Ag3Cl5F (No. 44) by r²SCAN+D3(BJ) => density of states within about 0.4 eV of the Fermi level 0.610 states/eV per atom
TiPb3O5 (No. 4), at T = 300 K by r2SCAN => cubic forces at classical thermal displacements percent of harmonic 17, four phonon percent of heat carrying phonons scattering 15, tunnelling percent of conductivity 28
GaRhHfMg (No. 216) by r²SCAN-L => volume 17 Å³/atom
Ni2B (dinickel boride) (No. 140) by MACE-MPA-0 (a learned potential that was trained on PBE), at its own relaxed structure and not DFT's => formation energy -0.3 eV/atom [observed: formation enthalpy -63.8 kJ/mol, or -0.22 eV/atom (tetragonal, 298 K)]
double perovskite lanthanum magnesium titanate, manganese incorporated on the magnesium sublattice (Mn_Mg) by r²SCAN with HSE06 band edges (remark: further charges may be stable) => emission width at 300 K (hole capture at charge +1) 0.72 eV
Nb2Ba2O7 (No. 12) by r2SCAN => isochoric specific heat at 298 K 0.381 J/(g K)
SiSeS (No. 12), phosphorus incorporated on the silicon sublattice (P_Si) by r²SCAN+rVV10 with HSE06 band edges => emission width at 300 K (electron capture at charge +1) 0.38 eV
Ca3Sr2Ba (No. 123), under biaxial strain of -1% in the (100) plane by PBEsol => volume 47 Å³/atom